rVV10 run on wulfenite (PbMoO4) finished: compression modulus = 74 GPa; vs expt.: bulk modulus = 64 GPa (scheelite, 298 K, isothermal, K' fixed at 4, high-pressure X-ray diffraction)
PET-OMat-S (machine-learned potential) run on TiTaCo6 [Fm-3m] finished: compression modulus = 210 GPa
r²SCAN+rVV10 run on GaGeTe [R-3m] finished: compression modulus = 33 GPa
DFT (r2SCAN) run on ordered Sr0.5Ca0.5Cu [Amm2] finished: compression modulus = 32 GPa
r²SCAN+rVV10 run on SnSb5Te4 [I4/mmm] finished: compression modulus = 53 GPa
DFT (r2SCAN) run on Pt8In [I4/mmm] finished: compression modulus = 249 GPa
hybrid DFT (HSE06) run on Y3ScGa4O12 [Pm] finished: compression modulus = 202 GPa
PET-OMat-S (machine-learned potential) run on Co4CuNi3P4 [I-42m] finished: compression modulus = 196 GPa
DFT (r2SCAN) run on GaAl2As3 [P3m1] finished: compression modulus = 75 GPa
DFT (r2SCAN) run on MgSnAsP [I212121] finished: compression modulus = 58 GPa
DFT (r2SCAN) run on MnCoB3 [Cmcm] finished: compression modulus = 247 GPa
PET-MAD-S 1.6 (machine-learned potential) run on CuPS3 [P-1] finished: compression modulus = 23 GPa